DFT results

[DFT (r2SCAN)] BaBON (space group P2_1/c): mean Bader basin volume (Ba) = 24.2 Å³, mean Bader basin volume (B) = 2.1 Å³, mean Bader basin volume (O) = 16.4 Å³, mean Bader basin volume (N) = 16.9 Å³
[DFT (r2SCAN)] MnNi4 (space group Immm): reflectance (450 nm) = 63 %, reflectance (550 nm) = 60 %, reflectance (633 nm) = 64 %, reflectance (650 nm) = 65 %
[DFT (r2SCAN)] Sr2ZnGe2O7 (space group P-42_1m): mean Bader basin volume (Sr) = 17.4 Å³, mean Bader basin volume (Zn) = 10.6 Å³, mean Bader basin volume (Ge) = 8.4 Å³, mean Bader basin volume (O) = 16.4 Å³
[DFT (r2SCAN)] TiNi2Pd3 (space group Cmmm): log moment slope with log volume = 5.73, hydrostatic bulk modulus = 189 GPa
[Boltzmann equation in r2SCAN, with Be's mass set to 24.3] chalcopyrite BeSnP2, temperature: 300, mass of: Be, mass: 24.3: share of the lattice thermal conductivity that is tunnelling between modes at 300 K by the Boltzmann equation in r2SCAN, with one element's mass changed = 0.70 %, share of the heat-carrying phonons' scattering that is by four-phonon collisions at 300 K by the Boltzmann equation in r2SCAN, with one element's mass changed = 4.3 %, free path beyond which half of the heat is carried at 300 K by the Boltzmann equation in r2SCAN, with one element's mass changed = 288.0 nm, lattice thermal conductivity along a at 300 K by the Boltzmann equation in r2SCAN, with one element's mass changed = 25.39 W/(m K), lattice thermal conductivity along b at 300 K by the Boltzmann equation in r2SCAN, with one element's mass changed = 25.39 W/(m K), lattice thermal conductivity along c at 300 K by the Boltzmann equation in r2SCAN, with one element's mass changed = 24.01 W/(m K)
[r2SCAN+rVV10] C16H14FeN5O3S (space group P-1): formation energy = -0.10 eV per atom
[r2SCAN+DMFT at 600 K with no U on the anions, paramagnetic, from the conductivity under 0.5 eV] Ti3AuO (space group Pm-3m): plasma energy of the conductivity under 0.5 eV by DMFT = 4.06 eV
[r2SCAN+rVV10] TlPaS3 (space group R-3): energy above hull = 0.0 meV/atom, cohesive energy = 5.08 eV/atom, density = 5.97 g/cm³, formation energy with spin-orbit coupling = -1.369 eV/atom
[r2SCAN+rVV10] RbHgPuTe3 (space group P2_1/m): site moments (Pu) = 4.96 μB
[DFT (r2SCAN)] amorphous HfO2-Nb2O5-SiO2 (16.4 mol% SiO2 and 9.3 mol% Nb2O5, balance HfO2) (remark: a learned potential made the glass): static dielectric constant = 15.7
[r2SCAN+rVV10 and r2SCAN] K4OBr2 (space group I4/mmm): strongest Raman line = 170 cm-1, strongest Raman line percent of area = 92, strongest Raman line efficiency = 72 ×10⁻⁹ per cm per sr, total Raman efficiency = 78 ×10⁻⁹ per cm per sr, mean electronic permittivity = 2.56
[PBEsol+D3(BJ)] ordered Mg0.5Cd0.5O (space group R3m) (remark: doubtful): static dielectric constant = 8.4
[r2SCAN+SOC] MoP2 (space group Cmc2_1), tantalum atom occupying a molybdenum lattice site (Ta_Mo), site fraction 1/12: density of states within about 0.4 eV of the Fermi level = 0.192 states/eV per atom
[r2SCAN+U] W2(HPO4)3(PO4) (space group P1): electron effective mass = 2.90 electron masses
[DFT (r2SCAN)] Mn2CuSn2 (space group Pmma): shear modulus = 41.3 GPa, Young's modulus = 105 GPa, Poisson ratio = 0.27, density = 7.71 g/cm³, hydrostatic bulk modulus = 76.0 GPa, universal anisotropy index = 0.89
[DFT (r2SCAN)] Ba2SrNpO6 (space group P2_1/c): energy above hull = 0.0 meV/atom, cohesive energy = 5.98 eV/atom, density = 6.71 g/cm³, formation energy with spin-orbit coupling = -3.286 eV/atom; vs experimental value: Ba2SrNpO6 (phase not stated): formation enthalpy -3122.5 kJ/mol (298.15 K)